Simulation summary

r²SCAN run on tetragonal PbPd2Mg in I4/mmm finished: unit cell volume (16 atoms) = 284.5 Å³, volume per atom = 17.78 Å³